DFT results

r²SCAN run on Ni₅Zn₂Si in #139, (1 1 2) slab, non-spin-polarized finished: surface energy = 2.0 J/m2
r2SCAN+rVV10 run on Hg₄TeS₃ in #31, (1 0 0) slab finished: surface energy = 0.2 J/m2